MoCo2Ru (P4/mmm) by DFT-r2SCAN -> energy above hull 136 meV/atom, cohesive energy 5.23 eV/atom, states at Fermi level 0.60 per eV per atom, unenhanced Sommerfeld coefficient 5.60 mJ/(mol K²), density 10.45 g/cm³
SrCa2Zn (Pnma) by DFT-r2SCAN -> energy above hull 23 meV/atom, cohesive energy 1.97 eV/atom, states at Fermi level 0.82 per eV per atom, unenhanced Sommerfeld coefficient 7.76 mJ/(mol K²), density 2.60 g/cm³
YCuAuSi2 (I-4m2) by DFT-r2SCAN -> energy above hull 0.0 meV/atom, cohesive energy 4.78 eV/atom, states at Fermi level 0.20 per eV per atom, unenhanced Sommerfeld coefficient 2.30 mJ/(mol K²), density 7.94 g/cm³, formation energy with spin-orbit coupling -0.642 eV/atom
NiPdPt₄ (P4/mmm) by DFT-r2SCAN -> energy above hull 13 meV/atom, cohesive energy 5.32 eV/atom, states at Fermi level 1.08 per eV per atom, unenhanced Sommerfeld coefficient 15.30 mJ/(mol K²), density 18.02 g/cm³, formation energy with spin-orbit coupling -0.066 eV/atom
Co₅SiB₂ (I4/mcm) by DFT-r2SCAN -> energy above hull 17 meV/atom, cohesive energy 5.34 eV/atom, states at Fermi level 0.35 per eV per atom, unenhanced Sommerfeld coefficient 6.72 mJ/(mol K²), density 7.74 g/cm³
HfZr2PdCu2Al3 (Amm2) by DFT-r2SCAN -> energy above hull 0.0 meV/atom, cohesive energy 5.09 eV/atom, states at Fermi level 0.41 per eV per atom, unenhanced Sommerfeld coefficient 8.73 mJ/(mol K²), density 7.44 g/cm³, formation energy with spin-orbit coupling -0.601 eV/atom
Hf₄Co₂IrCu (R3̄m) by DFT-r2SCAN -> energy above hull 23 meV/atom, cohesive energy 6.25 eV/atom, states at Fermi level 0.37 per eV per atom, unenhanced Sommerfeld coefficient 6.96 mJ/(mol K²), density 13.66 g/cm³, formation energy with spin-orbit coupling -0.524 eV/atom
La2NiSiN (P21/m) by DFT-r2SCAN -> energy above hull 92 meV/atom, cohesive energy 5.37 eV/atom, states at Fermi level 0.52 per eV per atom, unenhanced Sommerfeld coefficient 6.10 mJ/(mol K²), density 6.10 g/cm³